Calculated properties

[HSE06+D3(BJ)] InSb3STe3Se2 in Cm (remark: doubtful: it includes the strain energy of another functional's geometry): excess enthalpy over a mechanical mixture of Cm InSb3STe5 and Cm InSb3SSe5 = -6.575 meV atom⁻¹